Simulation summary

La2CuAlSe5 (Cmc21) by r2SCAN -> spontaneous electric polarisation (P_s) 14.7 μC/cm², upper bound on the polarization switching barrier 56.3 meV/atom, upper bound on the polar well depth 56.3 meV/atom, upper bound on the theoretical polarization switching field 33.7 MV/cm, excess energy of the non-polar reference phase over the polar crystal 56.3 meV/atom